Calculated properties

| Formula | Symmetry | Method | Remark | Result |
|---|---|---|---|---|
| monoclinic Br$_2$I$_4$In$_2$Zr | C2/m, no. 12 | GGA-PBEsol | - | volume of the unit cell 644.4 Å³; number of atoms in the cell 18 |
| tetragonal AsLiMnO$_4$ | I$\bar{4}$, no. 82 | GGA-PBE | - | unit cell volume 197.1 Å³; number of formula units Z 2 |
| ScAu6Zn5 | Cmmm | r²SCAN | - | unit cell volume (24 atoms) 390.0 Å³ |
| tetragonal O$_4$PtSn | I4$_1$md, no. 109 | r²SCAN | - | unit cell volume 275.7 Å³; number of atoms in the cell 24; volume per atom 11.49 Å³ |
| monoclinic NiO$_3$Rb$_2$ | C2/m, no. 12 | r2SCAN+U | - | unit cell volume 457.7 Å³; number of formula units Z 4; volume per atom 19.07 Å³ |
| YNb27V26C54 | P-3m1 | GGA-PBEsol | - | cell volume 1081 Å³; number of atoms in the cell 108 |
| barium calcium ruthenium oxide (BaCaRu2O6) | No. 123 | GGA-PBE | - | volume of the unit cell 126.1 Å³; number of formula units Z 1; volume per atom 12.61 Å³ |
| Sc3Ni2Zn | P4/mmm | HSE | - | volume of the conventional unit cell 100.1 Å³; number of atoms in the cell 6; volume per atom 16.69 Å³ |
| KTlPb2Cl6 | R3 | AM05 | - | conventional cell volume (hexagonal axes) 1006 Å³; number of formula units Z 3 |
| monoclinic Al$_5$CuIr | Cm, no. 8 | r²SCAN | - | volume of the unit cell 209.5 Å³; number of formula units Z 2; volume per atom 14.97 Å³ |
| monoclinic As$_2$CuGd | P2$_1$/m, no. 11 | r²SCAN | - | volume of the unit cell 152.9 Å³; number of atoms in the cell 8; volume per atom 19.11 Å³ |
| Cd2HgSeTeS | C2 | r2SCAN+D3(BJ) | - | cell volume (Z = 4) 701.7 Å³; volume per atom 29.24 Å³ |
| trigonal Co$_2$La$_6$Pd | P$\bar{3}$1m, no. 162 | SevenNet-0 (machine-learned potential) | doubtful: it relaxed to a cell whose proportions differ from the given one's by over 8% | unit-cell volume 285.7 Å³; number of formula units Z 1 |
| BaCd2Sb2 | P-3m1 | PET-OMAD-S (machine-learned potential) | - | unit cell volume 157.1 Å³; number of atoms in the cell 5 |
| Ba2CPNIBr | Pm | MACE-MPA-0 (machine-learned potential) | - | unit cell volume 463.0 Å³; number of formula units Z 2 |
| trigonal CrF$_3$In | P3$_1$21, no. 152 | r2SCAN+U+rVV10 | - | volume of the conventional unit cell 225.2 Å³; number of formula units Z 3 |
| triclinic PbS$_2$Sn | P$\bar{1}$, no. 2 | rev-vdW-DF2 | - | unit-cell volume (Z = 4) 407.6 Å³ |
| tetragonal Ga$_2$HgNi$_3$ | P4/mmm, no. 123 | r²SCAN | - | cell volume V (Z = 1) 78.44 Å³ |
| (HF)3(NF3) | R-3 | r2SCAN+D4 | - | unit cell volume (hexagonal axes, Z = 6) 703.8 Å³ |
| tetragonal Al$_4$NiPtRu$_2$ | P4mm, no. 99 | optB88-vdW | - | unit-cell volume 107.9 Å³; number of formula units Z 1 |
| KAuTe2 | P4/mbm | HSE | - | cell volume V 278.5 Å³; number of formula units Z 2 |
| orthorhombic Ge$_4$Ir | Ccce, no. 68 | GGA-PBEsol | - | volume of the unit cell (20 atoms) 341.5 Å³ |
| BaLaCo2O5 | Pmma | r2SCAN+U | - | volume of the unit cell (Z = 2) 244.6 Å³ |
| rhombohedral Mo$_3$WZr$_2$ | R$\bar{3}$m, no. 166 | GGA-PBEsol | - | volume of the unit cell (hexagonal axes) 321.7 Å³; number of atoms in the cell 18 |